ZrTaAlC (space group P$\bar{3}$m1); DFT-r2SCAN; theoretical E$_{gap}$: 0.00 eV
Sc7Pt2Te2 (space group Imm2); DFT-r2SCAN; theoretical E$_{gap}$: 0.00 eV
C$_{8}$H$_{12}$CdCl$_{2}$N$_{6}$O$_{6}$ (space group P$\bar{1}$); DFT-HSE06; theoretical E$_{gap}$: 4.01 eV
ordered ZnGe$_{0.5}$Si$_{0.5}$P$_{2}$ (space group I$\bar{4}$); DFT-r2SCAN; theoretical E$_{gap}$: 1.39 eV
Cs$_{2}$RbHg$_{2}$F$_{7}$ (space group I4/mmm); DFT-r2SCAN; theoretical E$_{gap}$: 1.87 eV
cubic Rb$_{2}$Se; DFT-HSE06; theoretical E$_{gap}$: 2.72 eV
CoRu$_{7}$ (space group Fm$\bar{3}$m); HISS; theoretical E$_{gap}$: 0.00 eV
FeNi$_{2}$Te$_{4}$ (space group C2/m), (100) in-plane biaxial strain of +1%; DFT-HSE06 (remark: doubtful); theoretical E$_{gap}$: 0.00 eV
Hf$_{2}$NbSi (space group P4/mmm), lattice parameters set to Hf$_{2}$NbGa values; DFT-HSE06; theoretical E$_{gap}$: 0.00 eV
AlW$_{3}$ (space group Immm); LAK; theoretical E$_{gap}$: 0.00 eV
HfSnSe$_{2}$Te$_{2}$ (space group P$\bar{3}$m1), -3.6% [0001] uniaxial strain; rev-vdW-DF2; theoretical E$_{gap}$: 0.00 eV
RbGdMgSe$_{3}$ (space group Cmcm); DFT-HSE06; theoretical E$_{gap}$: 3.28 eV
TiP4 (space group C2/m); HISS; theoretical E$_{gap}$: 0.00 eV
In7P6Sb (space group R3m), +4.5% shear strain between [1-100] and [11-20]; DFT-HSE06; theoretical E$_{gap}$: 0.00 eV
Fr2HoAgBr6 (space group Fm-3m); DFT-HSE06 (remark: 4f levels left out); theoretical E$_{gap}$: 4.49 eV
SiGeO4 (space group Pnc2); DFT-r2SCAN; theoretical E$_{gap}$: 4.28 eV
Rb3NaMg2Pb2 (space group Pm); DFT-HSE06; theoretical E$_{gap}$: 0.00 eV
SnPbSi$_{4}$CGe$_{5}$ (space group R3); DFT-HSE06; theoretical E$_{gap}$: 0.00 eV
HfPd (space group P4/nmm); SOGGA; theoretical E$_{gap}$: 0.00 eV
ScAgIn$_{2}$ (space group P4/mmm); DFT-r2SCAN; theoretical E$_{gap}$: 0.00 eV
Sn$_{3}$SeS$_{3}$ (space group Cmcm); DFT-HSE06; theoretical E$_{gap}$: 0.00 eV
MgHf$_{4}$InN$_{2}$(11$\bar{2}$0) slab (space group P$\bar{6}$m2), slab thickness = 8.0 Å; r2SCAN+SOC; theoretical E$_{gap}$: 0.00 eV
C$_{26}$H$_{18}$Cl$_{6}$FeN$_{10}$S$_{2}$ (space group P$\bar{1}$); DFT-HSE06; theoretical E$_{gap}$: 2.58 eV
Tl$_{2}$HSBr (space group P2$_{1}$/m), +2% [100] uniaxial strain; HLE17; theoretical E$_{gap}$: 2.79 eV
Bi$_{2}$Sn$_{5}$O$_{13}$ (space group P$\bar{1}$); DFT-HSE06; theoretical E$_{gap}$: 3.60 eV
Mg$_{2}$NF (space group I4$_{1}$/amd); DFT-HSE06; theoretical E$_{gap}$: 3.59 eV
AgAl (space group P2$_{1}$3); HISS+SOC; theoretical E$_{gap}$: 0.00 eV
Ca8BiAs3O2 (space group Amm2); SCAN; theoretical E$_{gap}$: 1.48 eV
VOF$_{2}$ (space group Cc); DFT-HSE06; theoretical E$_{gap}$: 3.25 eV
perovskite NaMnF$_{3}$; r2SCANh; theoretical E$_{gap}$: 4.39 eV
NbO$_{2}$I (space group Pnma); DD-r2SCANH with spin-orbit coupling; theoretical E$_{gap}$: 2.06 eV
Li$_{2}$CdSTe (space group P3m1), (0001) in-plane biaxial strain of +1.5%; WC; theoretical E$_{gap}$: 1.60 eV